formula; symmetry; case; theory; remark; result
Ga- or In-site Si at the In0.25Ga0.75As-on-GaAs(001) interface; -; areal density 1.56 × 10¹⁴ cm⁻²; DFT-HSE06; -; "E_rel (Ga site, GaAs interior, main interface site = 0) 0.07 eV; energy difference (Ga site in the 3rd atomic plane of GaAs minus main interface site) 0.00 eV; energy on the Ga site in the first atomic layer of GaAs relative to the main interface site 0.03 eV; E_rel (Ga site, In0.25Ga0.75As interior, main interface site = 0) -0.02 eV"
Li4TaNb3O12; R3; Nb vacancy, site 3a at 0 0 0.86; DFT-HSE06; further charges may be stable; "ε(3+/2+) − Ev 0.76 eV; Ec − ε(3+/2+) 4.35 eV; ε(2+/0) − Ev 1.48 eV; Ec − ε(2+/0) 3.64 eV; ε(0/5-) − Ev 2.42 eV; Ec − ε(0/5-) 2.69 eV"
NaSr4GdAg6(AsO4)6; P1; -; DFT-HSE06; -; theoretical minimum direct band gap 3.24 eV
intermetallic SrPt; P63/mmc, hexagonal; -; DFT-r2SCAN; -; "imaginary part of the interband dielectric function at 3 eV 7.4; imaginary part of the interband dielectric function at 5 eV 9.6"
ZnSe; -; Zr migration by the interstitial mechanism, zinc-blende, charge +1, unpaired electrons: 3; DFT-r2SCAN; "The search reached its limit of time before it had tried every likely hop, so a lower path is likelier than usual; If the spin changes on the way, to 1 unpaired electrons, the barrier in r2SCAN could be as low as 0.78 eV; this method missed its lab check"; energy barrier for migration in three dimensions 1.61 eV
AcAs2N2PZn2; Fmm2, orthorhombic; -; DFT-PBEsol; -; DOS within ~0.4 eV of EF 0.130 states/eV per atom
Pm-3m YAg(110) on P-3m1 HfS2(0001); -; -; r²SCAN+rVV10 with HSE06 band edges; this method failed a lab check: a barrier's change between two metals on one substrate; "Schottky barrier height for electrons 0.21 eV; Schottky barrier height for holes 1.63 eV"
BaGaAlTe4; P4/nbm; (110) surface, ending in half a plane of Ba over Te; r²SCAN+rVV10; -; specific surface energy 0.45 J/m^2
Cd3Mg2SSe4; Imm2, orthorhombic; -; DD-r²SCANH; -; theoretical energy gap 2.82 eV
Y6MgSe8; Fm-3m; -; r²SCAN+rVV10; -; "C_abs/V of a small sphere in water (400–700 nm) 13 μm²/μm³; C_abs/V of a small sphere in water (700–1350 nm) 29 μm²/μm³"
θ-tantalum nitride; P-6m2, hexagonal; holes; HSE06 + spin-orbit coupling; -; "900 K Seebeck coefficient when doped to 1e+18 carriers per cubic centimeter 52 uV/K; 900 K Seebeck coefficient when doped to 1e+19 carriers per cubic centimeter 61 uV/K; 900 K Seebeck coefficient when doped to 1e+20 carriers per cubic centimeter 94 uV/K"
Fr4BiBr; C2/c; -; r²SCAN+rVV10; -; "plasma energy 0.27 eV; rms band velocity at the Fermi level 2.71 ×10⁵ m/s; ħω_p,min 0.25 eV; largest intraband plasma frequency 0.30 eV"
gold indium oxide (AuInO2); P63/mmc, hexagonal; (20-21) surface; DFT-r2SCAN; may be polar; specific surface energy 1.06 J/m^2
MgSTe (Te content 18.75%)/HgCdS (Hg content 56.25%) heterojunction, coherently strained to (110)-oriented InP; -; -; HSE06 + spin-orbit coupling; -; "barrier height for electrons going from MgS0.8125Te0.1875 to Hg0.5625Cd0.4375S -1.910 eV; barrier height for holes going from MgS0.8125Te0.1875 to Hg0.5625Cd0.4375S -0.082 eV; theoretical Eg(MgS0.8125Te0.1875) 3.035 eV; theoretical Eg(Hg0.5625Cd0.4375S) 1.044 eV"
calcium rhodium phosphide (CaRhP); I41md, tetragonal; -; DFT-r2SCAN; -; "electric field gradient Vzz at P 1.35 ×10²¹ V/m²; ηQ(P) 0.78"
Br4Cl2Li3Y; C2, monoclinic; -; DFT-HSE06; -; "theoretical minimum direct band gap 5.36 eV; theoretical electronic band gap Eg with SOC included 5.27 eV"